Computed values

AgInS2 (Pna21), In on S's site, site 4a at 0.09 0.13 0.38 | r2SCAN with HSE06 band edges (remark: further charges may be stable) | zero-phonon line for hole capture in charge state +2 0.86 eV | dFC (hole capture, initial charge state +2) 0.24 eV | mean phonon energy ħω for hole capture at q = +2 21 meV | crossing-point barrier for nonradiative multiphonon hole capture by the center in charge state +2 0.40 eV | luminescence band maximum for radiative capture of a hole by the defect with charge +2 0.62 eV | emission bandwidth at room temperature for hole capture by a center of charge +2 0.27 eV
tetragonal Zn3P2S8 (P-4n2, No. 118), In dopant on a Zn site, site multiplicity 4, Wyckoff letter h, frac. coords 0 0.5 0.02 | r2SCAN with HSE06 band edges (remark: further charges may be stable) | zero-phonon line for hole capture in charge state -1 2.38 eV | dFC (hole capture, initial charge state -1) 0.74 eV | luminescence band maximum for radiative capture of a hole by the defect with charge -1 1.64 eV | emission bandwidth at room temperature for hole capture by a center of charge -1 0.48 eV
BeGeN2 (I-42d), Be vacancy | r2SCAN with HSE06 band edges | zero-phonon line (ZPL) for electron capture at q = -1 2.41 eV | lattice reorganization energy λ (e⁻ capture, initial q = -1) 0.64 eV | average vibrational quantum for electron capture by a centre of charge -1 78 meV | lower limit of the Huang-Rhys parameter for electron capture at q = -1 8.3 | classical barrier height Eb for radiationless electron capture at defect charge -1 1.22 eV | vertical emission energy for radiative electron capture by the -1 state 1.77 eV
trigonal Ca2MgO3 (P-3m1, No. 164), N dopant on an O site, Wyckoff position 2d (1/3, 2/3, 0.85) | r2SCAN with HSE06 band edges | zero-phonon line (ZPL) for electron capture at q = 0 3.24 eV | lattice reorganization energy λ (e⁻ capture, initial q = 0) 1.10 eV | average vibrational quantum for electron capture by a centre of charge 0 59 meV | lower limit of the Huang-Rhys parameter for electron capture at q = 0 18.6 | classical barrier height Eb for radiationless electron capture at defect charge 0 1.04 eV | vertical emission energy for radiative electron capture by the 0 state 2.14 eV
tetragonal BeAl2SiN4 (I-42m, No. 121), C dopant on a N site | r2SCAN with HSE06 band edges | zero-phonon line (ZPL) for electron capture at q = 0 2.42 eV | lattice reorganization energy λ (e⁻ capture, initial q = 0) 0.73 eV | average vibrational quantum for electron capture by a centre of charge 0 89 meV | lower limit of the Huang-Rhys parameter for electron capture at q = 0 8.2 | classical barrier height Eb for radiationless electron capture at defect charge 0 0.98 eV | vertical emission energy for radiative electron capture by the 0 state 1.69 eV
monoclinic calcium pyrovanadate (C2/m, No. 12), O self-interstitial | r2SCAN with HSE06 band edges | zero-phonon line (ZPL) for electron capture at q = -1 1.80 eV | lattice reorganization energy λ (e⁻ capture, initial q = -1) 1.23 eV | average vibrational quantum for electron capture by a centre of charge -1 67 meV | lower limit of the Huang-Rhys parameter for electron capture at q = -1 18.4 | classical barrier height Eb for radiationless electron capture at defect charge -1 0.07 eV
orthorhombic Cu2CdSnSe2S2 (Fmm2, No. 42), Sn-site vacancy | r2SCAN with HSE06 band edges | zero-phonon line (ZPL) for electron capture at q = +2 0.57 eV | lattice reorganization energy λ (e⁻ capture, initial q = +2) 0.28 eV | average vibrational quantum for electron capture by a centre of charge +2 21 meV | lower limit of the Huang-Rhys parameter for electron capture at q = +2 13.6 | classical barrier height Eb for radiationless electron capture at defect charge +2 0.08 eV | vertical emission energy for radiative electron capture by the +2 state 0.29 eV
cubic ZrAuIn (F-43m, No. 216), C dopant on an In site | r2SCAN with HSE06 band edges | zero-phonon line (ZPL) for electron capture at q = +1 0.35 eV | lattice reorganization energy λ (e⁻ capture, initial q = +1) 0.08 eV | vertical emission energy for radiative electron capture by the +1 state 0.27 eV | PL band width W(300 K) for electron capture by the +1 state 0.15 eV
orthorhombic CdGaON (Pca21, No. 29), Li dopant on a Cd site | r2SCAN with HSE06 band edges | zero-phonon line (ZPL) for electron capture at q = 0 0.83 eV | average vibrational quantum for electron capture by a centre of charge 0 49 meV | classical barrier height Eb for radiationless electron capture at defect charge 0 0.01 eV
tetragonal Sr2ZnN2 (I4/mmm, No. 139), Eu dopant on a Sr site | r2SCAN with HSE06 band edges (remark: further charges may be stable) | zero-phonon line for hole capture in charge state 0 1.04 eV | dFC (hole capture, initial charge state 0) 0.29 eV | mean phonon energy ħω for hole capture at q = 0 43 meV | Huang–Rhys factor S (lower bound, hole capture, q = 0) 6.8 | crossing-point barrier for nonradiative multiphonon hole capture by the center in charge state 0 0.49 eV | luminescence band maximum for radiative capture of a hole by the defect with charge 0 0.75 eV